KOCN in R3m / r2SCAN meta-GGA / E above hull 64 meV/atom / cohesive energy 5.10 eV per atom / ρ_calc 1.70 g/cm³
BeMgS2 in #122 / r2SCAN meta-GGA / E above hull 63 meV/atom / cohesive energy 4.24 eV per atom / ρ_calc 2.23 g/cm³
V3SrO7 in #62 / r2SCAN+U / E above hull 10 meV/atom / ρ_calc 3.88 g/cm³
Bi2SF4 in #136 / r2SCAN meta-GGA / E above hull 52 meV/atom / cohesive energy 3.62 eV per atom / ρ_calc 8.40 g/cm³ / SOC-corrected formation energy -1.886 eV per atom
Sm2CuS2O14Te2 in #2 / r2SCAN+U (remark: 4f levels left out) / E above hull 0.0 meV/atom / ρ_calc 5.20 g/cm³ / total magnetic moment μ_tot excluding 4f electrons 0.00 μB per formula unit / SOC-corrected formation energy -2.075 eV per atom
Au3K2RbP2 in #166 / r2SCAN+rVV10 / E above hull 0.0 meV/atom / cohesive energy 3.21 eV per atom / ρ_calc 6.42 g/cm³ / SOC-corrected formation energy -0.554 eV per atom
Np2UO6 in #71 / r2SCAN meta-GGA (remark: One compound that might be among its lowest competing phases, U4Np3O14 (structure by analogy, space group C2/m, with 21 atoms in its primitive cell), went uncalculated, so the energy above the hull may be too low) / E above hull 4 meV/atom
C15H12Ag2N4O6S in #2 / r2SCAN+rVV10 / E above hull 445 meV/atom / cohesive energy 4.81 eV per atom / ρ_calc 2.34 g/cm³